Crystal; Space group; Functional; Result
In2Ga2BAs5; I-4m2, No. 119; PET-OMAD-S (machine-learned potential); "volume of the unit cell 454.2 Å³; number of formula units Z 2; volume per atom 22.71 Å³"
YNiMn; Pmma; PBEsol; volume of the unit cell (6 atoms) 101.2 Å³
Ga4As3P; P-43m, No. 215; GFN1-xTB (tight binding); "volume of the unit cell 188.8 Å³; number of formula units Z 1"
HfRuIr6; P4/mmm, No. 123; SCAN; volume of the unit cell (Z = 1) 113.2 Å³
Sn2Pb3Se2Te3; R3m, No. 160; PBEsol0; "volume of the unit cell (hexagonal axes) 910.2 Å³; number of atoms in the cell 30; volume per atom 30.34 Å³"
Sc3Ga2Al4; C2/m, No. 12; r2SCAN; volume of the unit cell (Z = 2) 322.2 Å³
Hg6SeTe5; P-4m2, No. 115; PBEsol; volume of the unit cell (Z = 1) 402.5 Å³
C14H16O3S; P-1; r²SCAN+rVV10; volume of the unit cell (Z = 2) 636.5 Å³
antiperovskite Mn3NiN; -; r2SCAN; "volume of the unit cell 58.40 Å³; number of atoms in the cell 5; volume per atom 11.68 Å³"
CdSc2SnO6; P-6m2, No. 187; LDA; volume of the unit cell (Z = 1) 127.5 Å³
LiVRhTl; F-43m, No. 216; sX-LDA; "volume of the unit cell 233.9 Å³; number of atoms in the cell 16"
PbS3; P2_1/m, No. 11; optB86b-vdW; volume of the unit cell (Z = 2) 202.2 Å³
Re2Mo2SSe7; P3m1; PBE+D3(BJ); "volume of the unit cell 228.4 Å³; number of atoms in the cell 12; volume per atom 19.03 Å³"
Sr2InTaO6; I4/m, No. 87; r2SCAN; volume of the unit cell (20 atoms) 270.1 Å³
KAg3HfSe4; P-43m; PBEsol+SOC; volume of the unit cell (9 atoms) 259.4 Å³
PbGe9; I-4m2, No. 119; MACE-MPA-0 (machine-learned potential); "volume of the unit cell 499.4 Å³; number of atoms in the cell 20; volume per atom 24.97 Å³"
In4P2BiSb; P-4m2, No. 115; MS0; volume of the unit cell (Z = 1) 246.7 Å³
Sr3Al2Si2; Immm, No. 71; r2SCAN; "volume of the unit cell (Z = 2) 391.6 Å³; volume per atom 27.97 Å³"
ZrW3C4; P6_3/mmc, No. 194; PBE; volume of the unit cell (Z = 2) 176.0 Å³
LuCoSn4; Cmmm, No. 65; PBE; volume of the unit cell (24 atoms) 548.4 Å³
Ta3NbAsP3; Cm, No. 8; PBEsol; "volume of the unit cell 253.7 Å³; number of formula units Z 2; volume per atom 15.86 Å³"
WSe3; P4/ncc, No. 130; revTPSS; "volume of the unit cell 482.1 Å³; number of formula units Z 4; volume per atom 30.13 Å³"
fluorite-type SnO2; -; PW91; "volume of the unit cell (12 atoms) 134.5 Å³; volume per atom 11.21 Å³"
zincblende MgS; -; PBEsol; "volume of the unit cell 180.2 Å³; number of formula units Z 4"